Calculated properties

ZnPb<sub>3</sub>O<sub>4</sub> (space group I4mm) / PBE+D3(BJ) / unit-cell volume 306.0 Å³ / number of atoms in the cell 16
CaBi6S4 (space group P-3m1) / r2SCAN / unit cell volume 334.2 Å³ / number of formula units Z 1 / volume per atom 30.38 Å³
Ca(ClO<sub>4</sub>)<sub>2</sub> (space group I-4m2) / r2SCAN / volume of the unit cell (22 atoms) 299.4 Å³ / volume per atom 13.61 Å³
L12 Fe3Pt (space group Pm-3m) / CHGNet 0.3.0 (machine-learned potential) / unit-cell volume (4 atoms) 52.00 Å³
ordered In<sub>0.5</sub>Ga<sub>0.5</sub>As<sub>0.5</sub>Sb<sub>0.5</sub> (space group Pmm2) / r2SCAN / unit cell volume (4 atoms) 114.9 Å³ / volume per atom 28.72 Å³
Li<sub>2</sub>GaScO<sub>4</sub> (space group I-4) / r2SCAN / conventional cell volume 184.3 Å³ / number of atoms in the cell 16 / volume per atom 11.52 Å³
NaGaP (space group C2/m) / PBEsol / conventional cell volume 254.2 Å³ / number of formula units Z 4
chalcopyrite AgAlS<sub>2</sub> (space group I-42d) / MS-PBEl / conventional cell volume (Z = 4) 345.0 Å³
La<sub>3</sub>Ir<sub>3</sub>Sb<sub>4</sub> (space group I-43d) / r2SCAN / cell volume V (Z = 4) 993.6 Å³
As<sub>2</sub>GaN<sub>3</sub> (space group P3m1) / PBEsol / cell volume V (Z = 2) 187.7 Å³ / volume per atom 15.64 Å³
bct Sn (space group I4/mmm) / r2SCAN / cell volume V 53.82 Å³ / number of atoms in the cell 2
rock-salt LiCl / PBEsol / volume of the unit cell (Z = 4) 129.8 Å³
CsTlCu2Br4 (space group I222) / HSEsol / unit cell volume (16 atoms) 540.7 Å³ / volume per atom 33.79 Å³
ZnHg<sub>3</sub>S<sub>4</sub> (space group Cm) / Stillinger-Weber (force field) / unit-cell volume 379.8 Å³ / number of formula units Z 2
In4SiO8 (space group C2/m) / PBEsol / unit-cell volume 337.5 Å³ / number of atoms in the cell 26 / volume per atom 12.98 Å³
YPb<sub>3</sub> (space group Pm-3m) / r2SCAN / unit-cell volume (4 atoms) 114.8 Å³